- NaBa$_3$PaO$_6$ in R-3c, temperature: 300 K: DFT (r2SCAN) third- to second-order force ratio F$_3$/F$_2$ in percent at classical thermal displacements 17, % of heat-carrying phonon scattering from 4ph processes 10, percent of lattice heat conduction due to interband phonon tunneling 17
- P-3m1 MgAl$_2$C$_2$(0001) with a Pm-3m HoRh(110) overlayer: r2SCAN+rVV10 (remark: this method failed a lab check: work of separation) work of separation 1.75 J/m2
- MnPd5Au2 in I4/mmm: r2SCAN + spin-orbit coupling anisotropy constant K 0.16 MJ/m³, E$_{MCA}$ 0.12 meV per magnetic atom
- I-42m NiSi$_3$P$_4$(100) with a P-42$_1$m BaSe$_3$(001) overlayer: r2SCAN+rVV10 work of separation 1.24 J/m2, shortest nearest-neighbor distance across the interface 2.22 angstrom, interfacial dipole -0.16 eV
- Ta2Ir6B in Fm-3m, Nb substituting for Ta, 1 in 8: OFR2 D(E) averaged from about 0.4 eV below to about 0.4 eV above E$_F$ 0.553 states/eV per atom
- Fr$_5$ReO$_6$ in C2/m: DFT (r2SCAN) density of states effective mass for electrons 0.41 m_e, N$_c$ at 300 K 6.6e+18 cm⁻³, energy difference between the first and second conduction bands 0.59 eV, effective mass of holes 6.7 m_e, density-of-states mass m$_d$* for holes 10 m_e, N$_v$ at 300 K 8.5e+20 cm⁻³
- Pd3In2P in Cmcm: DFT (r2SCAN) unscreened plasma frequency 4.57 eV, v$_F$,rms 6.10 ×10⁵ m/s, λ × ρ$_0$ 15.4 ×10⁻¹⁶ Ω m², minimum plasma frequency 4.16 eV, largest intraband plasma frequency 4.78 eV, ρλ product along the best axis 13.4 ×10⁻¹⁶ Ω m²
- Pt$_2$AuAl in P4/mmm: DFT (r2SCAN) real part ε$_1$ of the complex permittivity for 633 nm light -9.3, imaginary dielectric function ε$_2$(633 nm) 39
- La$_4$IrPd$_2$ in C2/m: DFT (r2SCAN) elastic stiffness constant C$_{44}$ 22.2 GPa, elastic stiffness constant C$_{55}$ 8.9 GPa, elastic stiffness constant C$_{66}$ 16.5 GPa, elastic stiffness constant C$_{15}$ -5.2 GPa, elastic stiffness constant C$_{25}$ 0.3 GPa, elastic stiffness constant C$_{35}$ 0.6 GPa
- Ni$_3$Pd$_3$InSn in Pm, (010) plane strained biaxially by +2%, remaining dimensions unchanged: vdW-DF2 D(E) averaged from about 0.2 eV below to about 0.2 eV above E$_F$ 0.714 states/eV per atom
- SrLaZn$_2$ in P4/mmm: DFT (r2SCAN) θ$_{CW}$ 81 K
- Sc$_3$Co$_2$ in C2/m: DFT (r2SCAN) Sc 3d partial density of states at the Fermi level per eV per Sc atom 0.52, Co 3d partial density of states at the Fermi level per eV per Co atom 0.34